TlCuCdS2 in I-4m2 | DFT (r2SCAN) | net magnetic moment: 0.00 μB per formula unit
monoclinic LiMnFeCl₆ in C2, No. 5 | r2SCAN+U | net magnetic moment: 0.00 μB per formula unit
tetragonal LiAgHg₂CdTe₄ in P4̄2m, No. 111 | r2SCAN+rVV10 | net magnetic moment: 0.00 μB per formula unit
tetragonal Cs₄RhO₄ in I4/m, No. 87 | WC (remark: not the ground state) | net magnetic moment: 3.00 μB per formula unit
Fe16IrAu in C2/m | DFT-PBEsol (remark: another spin order may be lower) | net magnetic moment: 38.58 μB per formula unit
Al2HfN3 in P-3m1 | DFT (r2SCAN) | net magnetic moment: 0.00 μB per formula unit
rhombohedral Li₃Y₅S₈ in R3̄m, No. 166 | r2SCAN+rVV10 | net magnetic moment: 0.00 μB per formula unit
hexagonal ZrTi₂N in P6₃/mmc, No. 194 | DFT (r2SCAN) | net magnetic moment: 0.00 μB per formula unit
trigonal BaMn₂P₂ in P3̄m1, No. 164 | PBEsol+U+SOC (remark: other calculations of this phase find no net moment) | net magnetic moment: 3.55 μB per formula unit
cubic LiMgCu₄ in F4̄3m, No. 216 | DFT-PBEsol | net magnetic moment: 0.00 μB per formula unit
rhombohedral Ti₂CO in R3̄m, No. 166 | DFT (r2SCAN) | net magnetic moment: 0.00 μB per formula unit
hexagonal Cs₆CaTe₄ in P6₃mc, No. 186 | r2SCAN+rVV10 | net magnetic moment: 0.00 μB per formula unit
InFeIr2O7 in Imma | DFT-PBEsol (remark: not the ground state) | net magnetic moment: 3.34 μB per formula unit
monoclinic MnGeS₄ in C2/m, No. 12 | rVV10 (remark: other calculations of this phase find no net moment) | net magnetic moment: 2.78 μB per formula unit
tetragonal Lu₂BiZrO₄ in P4/mmm, No. 123 | DFT (r2SCAN) | net magnetic moment: 0.00 μB per formula unit
tetragonal Hg₁₆Pb₇Se₅ in P4/mmm, No. 123 | DFT (r2SCAN) | net magnetic moment: 0.00 μB per formula unit
cubic B₄AsP₃ in P4̄3m, No. 215 | DFT (r2SCAN) | net magnetic moment: 0.00 μB per formula unit
monoclinic La₄CS₃ in P2/c, No. 13 | r2SCAN+rVV10 | net magnetic moment: 0.00 μB per formula unit
monoclinic LiAsO₃ in C2/c, No. 15 | HSEsol | net magnetic moment: 0.00 μB per formula unit
orthorhombic LiFeSnO₄ in Cmc2₁, No. 36 | r2SCAN+U | net magnetic moment: 0.00 μB per formula unit
hexagonal Sr₂Pd₂GeP in P6̄m2, No. 187 | r2SCAN+rVV10 | net magnetic moment: 0.00 μB per formula unit
cubic AcAs in Fm3̄m, No. 225 | r2SCAN+rVV10 | net magnetic moment: 0.00 μB per formula unit
hexagonal Ta₂Mn₃Ru in P6₃/mmc, No. 194 | DFT (r2SCAN) | net magnetic moment: 0.00 μB per formula unit
rhombohedral Er₂ZnSe₄ in R3̄m, No. 166 | DFT (r2SCAN) (remark: 4f moments left out) | net magnetic moment: 0.00 μB per formula unit
Eu3La2Ir3Al2 in I213 | PBE+U (remark: another spin order may be lower) | net magnetic moment: 21.43 μB per formula unit
trigonal HfV₂S₄Se₂ in P3̄m1, No. 164 | LDA (VWN) (remark: another spin order may be lower) | net magnetic moment: 2.0 μB per formula unit
rhombohedral In₂Ti₆Si₂O(PO₄)₁₂ in R3̄, No. 148 | DFT (r2SCAN) | net magnetic moment: 0.00 μB per formula unit
monoclinic Al₄₈TiGe₁₁O₉₆ in C2/m, No. 12 | DFT (r2SCAN) | net magnetic moment: 0.00 μB per formula unit
hexagonal Ca₄Cu₃In₂P₅ in P6̄m2, No. 187 | hybrid DFT (HSE06) | net magnetic moment: 0.00 μB per formula unit
orthorhombic NaSiB₆ in Imma, No. 74 | r2SCAN+rVV10 | net magnetic moment: 0.00 μB per formula unit
Ni3TeSe in P21/m | r2SCAN+rVV10 | net magnetic moment: 0.00 μB per formula unit
rhombohedral RbNa₂UBr₆ in R3, No. 146 | r2SCAN+U | net magnetic moment: 3.0 μB per formula unit